{"formula": "a-Ge₈As₄₉Se₄₃", "xc": "HSE06 hybrid DFT", "remark": "a learned potential made the glass", "calculated electronic gap not counting tail states [eV]": 2.068}
{"formula": "a-Ge₂₇As₁₅Te₂₆.₇Se₃₁.₃", "xc": "HSE06 hybrid DFT", "remark": "a learned potential made the glass", "calculated electronic gap not counting tail states [eV]": 1.653}